Zr-Ag-Au compound ZrAg2Au (I-4m2)
functional: r²SCAN
Re εr at 633 nm wavelength: -2.3
imaginary part of the dielectric function at 633 nm: 12